DFT results

[r²SCAN shifted to the HSE06 gap] TlZn2F5 (Cmcm): photon energy at which the direct absorption coefficient reaches 1 μm⁻¹ = 5.30 eV, calculated offset of the absorption onset above the band gap = 0.76 eV, photon energy at which the direct absorption coefficient reaches 10 μm⁻¹ = 5.38 eV, α_direct at λ = 589 nm = 0.00 per μm, limiting efficiency of a 0.5-micrometre-thick solar cell based on the direct absorption spectrum = 0.0 %
[r²SCAN+rVV10 shifted to the HSE06 gap] monoclinic C16H17ClO2Sn (Cc): photon energy at which the direct absorption coefficient reaches 1 μm⁻¹ = 5.45 eV, calculated offset of the absorption onset above the band gap = 0.03 eV, photon energy at which the direct absorption coefficient reaches 10 μm⁻¹ = 5.53 eV, α_direct at λ = 589 nm = 0.00 per μm, limiting efficiency of a 0.5-micrometre-thick solar cell based on the direct absorption spectrum = 0.0 %
[r²SCAN+rVV10 shifted to the HSE06 gap] monoclinic Cs3RbTl2Br6 (C2/m): photon energy at which the direct absorption coefficient reaches 1 μm⁻¹ = 4.68 eV, calculated offset of the absorption onset above the band gap = 0.20 eV, photon energy at which the direct absorption coefficient reaches 10 μm⁻¹ = 5.07 eV, α_direct at λ = 589 nm = 0.00 per μm, limiting efficiency of a 0.5-micrometre-thick solar cell based on the direct absorption spectrum = 0.0 %
[r²SCAN shifted to the HSE06 gap] tetragonal CaAg2F8 (P4/mcc): photon energy at which the direct absorption coefficient reaches 1 μm⁻¹ = 3.86 eV, calculated offset of the absorption onset above the band gap = 0.44 eV, photon energy at which the direct absorption coefficient reaches 10 μm⁻¹ = 4.80 eV, α_direct at λ = 589 nm = 0.00 per μm, limiting efficiency of a 0.5-micrometre-thick solar cell based on the direct absorption spectrum = 0.2 %
[r²SCAN shifted to the HSE06 gap] tetragonal ZnNi(CN)4 (P4_2/mcm): photon energy at which the direct absorption coefficient reaches 1 μm⁻¹ = 5.37 eV, calculated offset of the absorption onset above the band gap = 0.09 eV, photon energy at which the direct absorption coefficient reaches 10 μm⁻¹ = 5.43 eV, α_direct at λ = 589 nm = 0.00 per μm, limiting efficiency of a 0.5-micrometre-thick solar cell based on the direct absorption spectrum = 0.0 %
[r²SCAN+rVV10 shifted to the HSE06 gap] orthorhombic CsDyMnS3 (Cmcm) (remark: 4f levels left out): photon energy at which the direct absorption coefficient reaches 1 μm⁻¹ = 3.32 eV, calculated offset of the absorption onset above the band gap = 0.19 eV, photon energy at which the direct absorption coefficient reaches 10 μm⁻¹ = 3.82 eV, α_direct at λ = 589 nm = 0.00 per μm, limiting efficiency of a 0.5-micrometre-thick solar cell based on the direct absorption spectrum = 2.2 %
[r²SCAN shifted to the HSE06 gap] beta-YSF: photon energy at which the direct absorption coefficient reaches 1 μm⁻¹ = 4.36 eV, calculated offset of the absorption onset above the band gap = 0.79 eV, photon energy at which the direct absorption coefficient reaches 10 μm⁻¹ = 4.45 eV, α_direct at λ = 589 nm = 0.00 per μm, limiting efficiency of a 0.5-micrometre-thick solar cell based on the direct absorption spectrum = 0.0 %
[r²SCAN shifted to the HSE06 gap] InVO4 (I41/amd): photon energy at which the direct absorption coefficient reaches 1 μm⁻¹ = 4.35 eV, calculated offset of the absorption onset above the band gap = 0.19 eV, photon energy at which the direct absorption coefficient reaches 10 μm⁻¹ = 4.69 eV, α_direct at λ = 589 nm = 0.00 per μm, limiting efficiency of a 0.5-micrometre-thick solar cell based on the direct absorption spectrum = 0.0 %